## Sc3MgPt2 (Pmc21)
r2SCAN results
450 nm reflectance: 40 %
550 nm reflectance: 46 %
633 nm reflectance: 53 %
650 nm reflectance: 54 %

## Mo2Ru5GaB2 (P4/mbm)
r2SCAN results
450 nm reflectance: 56 %
550 nm reflectance: 55 %
633 nm reflectance: 59 %
650 nm reflectance: 59 %

## LaRuGeN (P4/nmm)
r2SCAN results
450 nm reflectance: 34 %
550 nm reflectance: 37 %
633 nm reflectance: 35 %
650 nm reflectance: 34 %

## Ti6PtSb2 (P-62m)
r2SCAN results
450 nm reflectance: 49 %
550 nm reflectance: 51 %
633 nm reflectance: 57 %
650 nm reflectance: 58 %

## La2Pt4CuGa3 (P-4m2)
r2SCAN results
450 nm reflectance: 48 %
550 nm reflectance: 50 %
633 nm reflectance: 59 %
650 nm reflectance: 60 %

## W3CrB2 (Fmm2)
r2SCAN results
450 nm reflectance: 52 %
550 nm reflectance: 53 %
633 nm reflectance: 55 %
650 nm reflectance: 55 %

## LaPd2Au3 (Imm2)
r2SCAN results
450 nm reflectance: 54 %
550 nm reflectance: 57 %
633 nm reflectance: 58 %
650 nm reflectance: 57 %

## Ta5B6 (Cmmm)
r2SCAN results
450 nm reflectance: 47 %
550 nm reflectance: 52 %
633 nm reflectance: 57 %
650 nm reflectance: 57 %

## AgSb4Se7 (P-3m1)
r²SCAN+rVV10 results
450 nm reflectance: 57 %
550 nm reflectance: 55 %
633 nm reflectance: 49 %
650 nm reflectance: 49 %

## MgPt2Au8 (C2/m)
r2SCAN results
450 nm reflectance: 53 %
550 nm reflectance: 59 %
633 nm reflectance: 63 %
650 nm reflectance: 63 %

## Au5Al (C2/m)
r2SCAN results
450 nm reflectance: 52 %
550 nm reflectance: 69 %
633 nm reflectance: 77 %
650 nm reflectance: 79 %

## LaCo2Si (Cmcm)
r2SCAN results
450 nm reflectance: 47 %
550 nm reflectance: 55 %
633 nm reflectance: 56 %
650 nm reflectance: 57 %

## La3Ru2Ge7 (Cmmm)
r2SCAN results
450 nm reflectance: 49 %
550 nm reflectance: 52 %
633 nm reflectance: 51 %
650 nm reflectance: 52 %

## Zr2Cr4Si5 (Ibam)
r2SCAN results
450 nm reflectance: 48 %
550 nm reflectance: 49 %
633 nm reflectance: 52 %
650 nm reflectance: 52 %

## Au4ZnIn2Sn3 (P3m1)
r2SCAN results
450 nm reflectance: 75 %
550 nm reflectance: 76 %
633 nm reflectance: 76 %
650 nm reflectance: 75 %

## Hf3GeN (Cmcm)
r2SCAN results
450 nm reflectance: 43 %
550 nm reflectance: 47 %
633 nm reflectance: 49 %
650 nm reflectance: 50 %

## V3CoNi2 (P4/mmm)
r2SCAN results
450 nm reflectance: 59 %
550 nm reflectance: 59 %
633 nm reflectance: 60 %
650 nm reflectance: 60 %

## HfMoAl (Pnma)
r2SCAN results
450 nm reflectance: 47 %
550 nm reflectance: 53 %
633 nm reflectance: 54 %
650 nm reflectance: 54 %

## BaCu5P3 (Cmcm)
r2SCAN results
450 nm reflectance: 41 %
550 nm reflectance: 38 %
633 nm reflectance: 35 %
650 nm reflectance: 34 %

## Ni5PtZn2 (Cmmm)
r2SCAN results
450 nm reflectance: 60 %
550 nm reflectance: 65 %
633 nm reflectance: 66 %
650 nm reflectance: 66 %

## Ca2Ru3RhSi4 (P-4m2)
r2SCAN results
450 nm reflectance: 43 %
550 nm reflectance: 48 %
633 nm reflectance: 47 %
650 nm reflectance: 48 %

## LiPrGe (P-62m)
r2SCAN results
450 nm reflectance: 48 %
550 nm reflectance: 53 %
633 nm reflectance: 52 %
650 nm reflectance: 51 %

## HfPtGa (P-62m)
r2SCAN results
450 nm reflectance: 53 %
550 nm reflectance: 52 %
633 nm reflectance: 48 %
650 nm reflectance: 48 %

## Y2Pt9Cu (P4/mmm)
r2SCAN results
450 nm reflectance: 62 %
550 nm reflectance: 60 %
633 nm reflectance: 52 %
650 nm reflectance: 50 %